Calculated properties

monoclinic Cu₂Ga₂Se₃S (space group C2) / r2SCAN meta-GGA / refractive index for light polarized at θ = 69° from z and φ = 180° from x 2.971 / refractive index n_b (E ∥ b) 2.978 / refractive index for light polarized at θ = 21° from z and φ = 0° from x 3.007
Nb2Ru5SnB2 (space group P4/mbm) / r2SCAN meta-GGA / unscreened intraband plasma energy 3.11 eV / minimum Drude plasma frequency over polarization directions 1.42 eV / lowest plasmon frequency 23.67 eV / fraction of incident sunlight absorbed by an opaque specimen 46 % / visible light transmission (VLT) through a 10 nm film 14 % / energy width ΔE of the hyperbolic window 0.00 eV
tetragonal intermetallic Nb₈W (space group I4/mmm) / r2SCAN meta-GGA / B_0 185 GPa
Eu(BH4)2 (space group Pbcn) / r2SCAN meta-GGA / energy above the convex hull 6 meV atom⁻¹ / cohesive energy of the solid 3.43 eV/atom / mass density 2.87 g/cm^3